Al₇Ga₄Ag in P3̄m1 by r2SCAN -> absorption cross section per unit volume of a small sphere in water from 400 to 700 nm 2.7 μm²/μm³, absorption cross section per unit volume of a small sphere in water from 700 to 1350 nm 0.69 μm²/μm³
NiNa₂F₄ in Pbam by HSE06 -> volume 12 Å³ per atom
α-molybdenum digermanide, dilute B_Ge by r2SCAN (remark: with a chemical potential of -0.14 eV for the replaced atom) -> solution energy relative to the elemental solute 0.99 eV
ZnSc₃O in Cmcm by r2SCAN -> formation energy per atom -1.5 eV atom⁻¹